Simulation summary

Calculations on Mn<sub>2</sub>Nb<sub>2</sub>O<sub>7</sub> (C2/m) with r2SCAN+U shifted to the HSE06 gap yield a n<sub>a</sub>(589 nm) of 2.02, a refractive index along c* at a wavelength of 589 nm of 2.09 and a RI at 589 nm (along b) of 2.12.
With r2SCAN+rVV10 shifted to the HSE06 gap, we obtain for C<sub>15</sub>H<sub>10</sub>ClNOS<sub>2</sub> (P-1) a RI at 589 nm (vibration direction 22° from b) of 1.72, a n at 589 nm along the indicatrix axis 24° from the crystallographic c axis of 2.09 and a refractive index at 589 nm for light polarized at 12° to a of 2.18.
With r2SCAN+rVV10 shifted to the HSE06 gap, we obtain for C<sub>14</sub>H<sub>8</sub>Cl<sub>2</sub>N<sub>4</sub> (P2<sub>1</sub>/c) a refractive index at 589 nm for light polarized at 7° to a of 1.64, a RI at 589 nm (along b) of 2.02 and a n(589 nm) nearly ⊥ ab of 2.10.
With r2SCAN shifted to the HSE06 gap+SOC, we obtain for YBiO3 (Pnma) a n<sub>a</sub>(589 nm) of 2.31, a RI at 589 nm (along b) of 2.36 and a refractive index at 589 nm for light polarized along c of 2.41.
With r2SCAN+U shifted to the HSE06 gap, we obtain for PrVO<sub>3</sub> (P2<sub>1</sub>/c) a n(589 nm) nearly ⊥ ab of 2.23, a refractive index at 589 nm for light polarized at 9° to a of 2.35 and a RI at 589 nm (along b) of 2.37.
Calculations on Sr<sub>3</sub>Ca<sub>2</sub>Bi<sub>4</sub> (P2<sub>1</sub>/c) with r2SCAN shifted to the HSE06 gap+SOC yield a refractive index at 589 nm for light polarized at 24° to a of 3.67, a RI at 589 nm (along b) of 3.91 and a n at 589 nm along the indicatrix axis 46° from the crystallographic c axis of 3.88.
With r2SCAN+rVV10 shifted to the HSE06 gap, we obtain for K<sub>2</sub>NpPuSe<sub>4</sub> (P2/m) a n at 589 nm along the indicatrix axis 31° from the crystallographic c axis of 2.30, a refractive index at 589 nm for light polarized at 12° to a of 2.89 and a RI at 589 nm (along b) of 2.82.
Calculations on Lu2GeO5 (Pnma) with r2SCAN shifted to the HSE06 gap yield a n<sub>a</sub>(589 nm) of 1.92, a RI at 589 nm (along b) of 1.93 and a refractive index at 589 nm for light polarized along c of 1.93.
Calculations on C<sub>12</sub>H<sub>14</sub>N<sub>2</sub>S<sub>6</sub> (P-1) with r2SCAN+rVV10 shifted to the HSE06 gap yield a refractive index at 589 nm for light polarized at 32° to a of 2.57, a RI at 589 nm (vibration direction 35° from b) of 1.75 and a n at 589 nm along the indicatrix axis 25° from the crystallographic c axis of 3.61.
Calculations on Ca<sub>2</sub>GaNbO<sub>6</sub> (C2/m) with r2SCAN shifted to the HSE06 gap yield a RI at 589 nm (along b) of 2.09, a n<sub>a</sub>(589 nm) of 2.11 and a refractive index along c* at a wavelength of 589 nm of 2.11.
With r2SCAN shifted to the HSE06 gap, we obtain for Rb3PuV2O8 (P-3m1) a refractive index at 589 nm (E ⊥ c) of 2.09 and a refractive index at 589 nm for light polarized along c of 2.01.
With r2SCAN shifted to the HSE06 gap, we obtain for NaW<sub>2</sub>O<sub>5</sub>(AsO<sub>4</sub>) (P2<sub>1</sub>2<sub>1</sub>2<sub>1</sub>) a n<sub>a</sub>(589 nm) of 2.11, a RI at 589 nm (along b) of 2.10 and a refractive index at 589 nm for light polarized along c of 2.02.
Calculations on La<sub>3</sub>AuSnSe<sub>7</sub> (P6<sub>3</sub>) with r2SCAN+rVV10 shifted to the HSE06 gap yield a refractive index at 589 nm (E ⊥ c) of 3.21 and a refractive index at 589 nm for light polarized along c of 3.12.
Calculations on RbClF<sub>4</sub> (C2/c) with r2SCAN shifted to the HSE06 gap yield a n at 589 nm along the indicatrix axis 3° from the crystallographic c axis of 1.56, a RI at 589 nm (along b) of 1.59 and a n(589 nm) nearly ⊥ bc of 1.76.
With r2SCAN+rVV10 shifted to the HSE06 gap, we obtain for K₃Ce₂PrS₆ (C2/m) a refractive index along c* at a wavelength of 589 nm of 1.99, a RI at 589 nm (along b) of 2.11 and a n<sub>a</sub>(589 nm) of 2.11.
With r2SCAN+rVV10 shifted to the HSE06 gap, we obtain for Sn<sub>2</sub>SeS<sub>3</sub> (Pm) a n(589 nm) nearly ⊥ bc of 2.99, a n at 589 nm along the indicatrix axis 6° from the crystallographic c axis of 3.06 and a RI at 589 nm (along b) of 3.08.